Computed values

Sc2MgS (R3m) by DFT-r2SCAN -> avg. Bader vol. (Sc) 15.9 Å³, avg. Bader vol. (Mg) 31.1 Å³, avg. Bader vol. (S) 24.4 Å³
LaRhAl4Si2 (P4/mmm, #123) by DFT-r2SCAN -> avg. Bader vol. (La) 21.8 Å³, avg. Bader vol. (Rh) 36.9 Å³, avg. Bader vol. (Al) 8.2 Å³, avg. Bader vol. (Si) 26.9 Å³
RaTeSe2 (Pm) by r²SCAN+rVV10 -> avg. Bader vol. (Ra) 31.6 Å³, avg. Bader vol. (Te) 34.0 Å³, avg. Bader vol. (Se) 33.0 Å³
Au by DFT-r2SCAN -> avg. Bader vol. (Au) 17.5 Å³